Simulation summary

Within PET-MAD-S 1.6 (machine-learned potential), SrLuF5 [Immm] is found to have a unit cell volume (14 atoms) of 264.1 Å³.